Simulation summary

[LDA] trigonal NaCu₃SSe [P3m1]: hole conductivity effective mass (directional harmonic mean) = 0.516 m0
[GLLB-SC] monoclinic Ta₂SnO₆ [C2/c], -3% biaxial strain in the (010) plane: hole conductivity effective mass (directional harmonic mean) = 1.169 m0
[PBEsol] orthorhombic YTaO₄ [Cmc2₁], on the lattice of BiTaO4 (remark: doubtful): hole conductivity effective mass (directional harmonic mean) = 3.018 m0
[r2SCAN] monoclinic InScGe₂O₇ [C2]: hole conductivity effective mass (directional harmonic mean) = 1.588 m0